Simulation summary

Task: estimate the PBEsol result for tetragonal SnInRhZr₇ [P4/mmm].
Answer: unit cell volume (20 atoms) 411.8 Å³ and volume per atom 20.59 Å³

Q: What does SevenNet-l3i5 (machine-learned potential) give for Nb3V3As2 [R32]?
A: The unit cell volume (hexagonal axes, 24 atoms) is 370.3 Å³.